With r²SCAN+rVV10, we obtain for La3BiS6 (R-3, #148) a unit cell volume (hexagonal axes) of 1764 Å³ and a number of atoms in the cell of 60.
With r2SCAN, we obtain for Ta7WSi16 (P222, #16) a unit-cell volume of 346.3 Å³ and a number of formula units Z of 1.
Calculations on Au2In2SnSb (Amm2, #38) with MACE-MPA-0 (machine-learned potential) yield a unit cell volume (24 atoms) of 620.2 Å³ and a volume per atom of 25.84 Å³.
Calculations on Sn3Si4C5Ge2 (Cm, #8) with PBEsol yield a unit-cell volume of 422.0 Å³, a number of atoms in the cell of 28 and a volume per atom of 15.07 Å³.
With r2SCAN, we obtain for MgSi (Cmcm, #63) a volume of the unit cell of 148.6 Å³, a number of atoms in the cell of 8 and a volume per atom of 18.57 Å³.
With r2SCAN, we obtain for TiCo2P2 (P-3m1, #164) a unit-cell volume (Z = 1) of 64.07 Å³.
Calculations on TiRuFe2 (P4/mmm, #123) with revTPSS (remark: not the ground state; doubtful) yield a volume of the unit cell of 51.81 Å³ and a number of formula units Z of 1.
Calculations on YSe (Immm, #71) with PET-OMAD-S (machine-learned potential) yield a cell volume of 92.08 Å³, a number of atoms in the cell of 4 and a volume per atom of 23.02 Å³.
With PET-OMat-S (machine-learned potential), we obtain for SrBiSeS (R3m, #160) a cell volume V (hexagonal axes, 12 atoms) of 346.9 Å³.
With r2SCAN, we obtain for Ni4CoO4(PO4) (I-4m2, #119) a unit cell volume of 270.5 Å³ and a number of atoms in the cell of 28.
Calculations on Pd3Cd4 (C2/m, #12) with PET-OMat-S (machine-learned potential) yield a unit cell volume (14 atoms) of 296.4 Å³.
Calculations on BaSr3Co4O12 (P-1) with r²SCAN+U yield a unit cell volume of 234.2 Å³ and a number of atoms in the cell of 20.
With r2SCAN, we obtain for BaOs4B4 (P42/n) a unit-cell volume of 238.9 Å³ and a number of atoms in the cell of 18.
Calculations on LaOs3Sn2 (P6/mmm) with PET-OMat-S (machine-learned potential) yield a unit-cell volume (6 atoms) of 122.2 Å³.
With r2SCAN, we obtain for PtCo3Al4 (Im-3m, #229) a unit-cell volume (Z = 2) of 196.5 Å³ and a volume per atom of 12.28 Å³.
Calculations on Ta4Co7Cu (C2/m, #12) with PBEsol yield a unit cell volume of 297.4 Å³ and a number of formula units Z of 2.